First-principles data

TlMnCrI6 (P312) by r2SCAN + SOC → spin-only saturation magnetization μ₀M_s 0.27 T